First-principles data

formula; space group; theory; unsigned longitudinal piezoelectric modulus d in the c direction [pC/N]
NbO(PO4); Pna21; r2SCAN, for one domain at 0 K; 24.2
triclinic ZrTi2O6; No. 1; r2SCAN, for one domain at 0 K; 0.0